Simulation summary

Crystal & Symmetry & Case & Functional & Remark & Work function φ [eV] \\
\hline
ThAlSi$_{2}$ & P$\bar{3}$m1, #164 & (10$\bar{1}$1) facet & r2SCAN & - & 3.63 \\
PdNiCu$_{2}$ & R$\bar{3}$m, #166 & (11$\bar{2}$0) facet, 6.5 Å film & HSEsol & doubtful & 4.39 \\
Ca$_{2}$Cu$_{3}$O$_{5}$ & Cmmm, #65 & (100) facet, 7.7 Å film & PBEsol & - & 4.62 \\
CaMg5Y4 & P4/mmm & (110) surface, 10.7 Å film & r2SCAN & - & 3.53 \\
FePt$_{4}$ & I4/m, #87 & (101) facet, terminated by a half layer of Fe over Pt & r2SCAN & - & 4.92 \\
Sc$_{2}$SbTe & P4/mmm, #123 & (110) facet, 14.5 Å film & sX-LDA & - & 3.63 \\
Y$_{2}$GeSb & - & (001) thin film, about 8 Å thick (on the ordered crystal's own axes), with La for the outermost Y & PBEsol & - & 3.34 \\
Sc$_{5}$Te$_{3}$ & P6$_{3}$/mcm, #193 & (10$\bar{1}$0) facet, terminated by Te over Sc & r2SCAN & - & 3.47 \\